Compound & Symmetry & Method & Result \\
\hline
Li$_3$Cu$_2$Cl$_5$ & C2/m & PBE & unit cell volume 399.4 Å³; number of atoms in the cell 20; volume per atom 19.97 Å³ \\
VIrGa & P-62m & r2SCAN & unit cell volume (Z = 3) 125.6 Å³; volume per atom 13.96 Å³ \\
Mg$_2$Pd$_2$Al & Immm & optB88-vdW & unit cell volume 179.4 Å³; number of formula units Z 2 \\
B$_2$NP & Amm2 & r²SCAN+rVV10 & unit cell volume (Z = 2) 84.43 Å³; volume per atom 10.55 Å³ \\